| compound | space group | method | result |
|---|---|---|---|
| C11H12N2S | P-1 | r²SCAN+rVV10 | energy above the hull (EAH) 162 meV atom⁻¹; E_coh 4.87 eV atom⁻¹; crystallographic density Dx 1.44 g cm⁻³ |
| PuKBr₆ | R3̄ | r²SCAN+rVV10 | energy above the hull (EAH) 89 meV atom⁻¹; E_coh 3.12 eV atom⁻¹; crystallographic density Dx 4.44 g cm⁻³; spin-orbit-corrected formation energy per atom -1.459 eV atom⁻¹ |